Computed values

Hg2Zn2S2TeSe [Cm] was studied in CAM-B3LYP (remark: doubtful: it includes the strain energy of another functional's geometry), where its formation energy referenced to the Cm phases of HgZnSSe and HgZnSTe equals 7.191 meV/atom.